VRuCoSi3 [Pmm2] by r2SCAN => volume 14.0 Å³ per atom
HfTi3Cu2 [P4mm], neutral titanium vacancy (12-fold site), 24-atom cell, from the pure elements by r2SCAN+rVV10+SOC => defect formation energy 3.12 eV
Fr2ZnTiS4 [Fddd] by r2SCAN+rVV10 => field gradient Vzz (Fr) 8.24 ×10²¹ V/m², field gradient's asymmetry (Fr) 0.52, field gradient Vzz (Zn) -2.61 ×10²¹ V/m², field gradient's asymmetry (Zn) 0.02, quadrupole coupling size (Zn) 7.69 MHz, highest NQR line (Zn) 2.31 MHz
Sr4Cu2WMoO12 [P4/m] by r2SCAN => mean phonon frequency (Sr) 124 cm-1, mean phonon frequency (Cu) 207 cm-1, mean phonon frequency (W) 193 cm-1, mean phonon frequency (Mo) 265 cm-1, mean phonon frequency (O) 404 cm-1
Sc4NiPt2 [R-3m] by r2SCAN => interband ε2 (3 eV) 9.3, interband ε2 (5 eV) 9.1
Ni9O10 [P-1] by r2SCAN+U => gap slope with pressure -1.3 meV/GPa, theoretical gap slope with log volume 0.24 eV, theoretical least direct gap slope with log volume 0.14 eV, log moment slope with log volume 0.30, hydrostatic bulk modulus 188 GPa
HfCuPb [Pnma], +2% biaxial strain in the (100) plane by LDA => theoretical band gap 0.00 eV
SnGe3S2Se2 [R3m], -1.5% biaxial strain in the (0001) plane, other dimensions held by LDA => energy relative to the unstrained cell 4.506 meV/atom, mean in-plane stress, positive in tension -2.334 GPa
Gd3YO6 [R-3] by r2SCAN => vibrational free energy (50 K) 55 meV/atom, vibrational free energy (100 K) 53 meV/atom, vibrational free energy (200 K) 42 meV/atom, vibrational free energy (298 K) 22 meV/atom, vibrational free energy (600 K) -75 meV/atom, vibrational free energy (1000 K) -262 meV/atom
Mg5Se4S [Immm] by r2SCAN (remark: without LO-TO splitting) => top optical phonon 319 cm⁻¹
Sr3FeVReO9 [P3m1] by r2SCAN => energy of formation -2.62 eV per atom
LiAgSO4 [I-4] by PBEsol => elastic constant C33 58.49 GPa, elastic constant C44 13.47 GPa, Poisson's ratio (Hill average) 0.391, longitudinal speed of sound in a polycrystal 4.218 km/s, transverse speed of sound in a polycrystal 1.787 km/s, elastic Debye temperature 251.0 K
Ba2V2O5 [P4/mmm] by HSE06 => sizes of the largest moments within atomic spheres (V) 1.47 μB
Nb6Ni16Si7 G phase by r2SCAN => absorption of a small sphere in water (400 to 700 nm) 13 μm²/μm³, absorption of a small sphere in water (700 to 1350 nm) 4.4 μm²/μm³
La0.38Ti0.33Zr0.29O1.81 glass by r2SCAN+rVV10 (remark: a learned potential made the glass) => Cahill-Pohl minimum thermal conductivity at 300 K 0.91 W/(m K), Cahill-Pohl minimum thermal conductivity at high temperature 1.0 W/(m K), longitudinal speed of sound 5.28 km/s, transverse speed of sound 2.66 km/s
Rb2Hf5TaN9 [Cm] by r2SCAN => bulk modulus 118 GPa
CuFeF6 [R-3] by r2SCAN+U => gap slope with pressure 35.6 meV/GPa, theoretical gap slope with log volume -1.02 eV, theoretical least direct gap slope with log volume 0.11 eV, log moment slope with log volume -0.09, hydrostatic bulk modulus 28.7 GPa
MnFe2NiAl2 [Amm2] by PBEsol => volume 11.3 Å³ per atom
Sr4Bi2O [I4/mmm], holes by HSE06+SOC => highest power factor over relaxation time (with a coefficient of at least 100 microvolt per K, 300 K) 4.7 ×10¹⁰ W/(m K² s)
In0.5Al1.5O3 [R-3c], randomly mixed alloy by r2SCAN => mean nearest neighbour distances (In–O) 2.14 Å, mean nearest neighbour distances (Al–O) 1.95 Å
LiThAsO [P4/nmm] by r2SCAN => energy of formation -2.36 eV per atom
Hf2Zr2Al3 [P6/mmm], +2% biaxial strain in the (0001) plane, other dimensions held by LAK => theoretical band gap 0.00 eV
Tl3WBr2Cl6 [P-1] by r2SCAN+U+rVV10 => electron mass (at 17° from the normal to the ab plane) 0.83 m_e, electron mass (at 19° from [1−10]) 1.7 m_e, electron mass (at 15° from [110]) 3.2 m_e
LiTaIrGa [F-43m] by PBEsol => static permittivity 31.4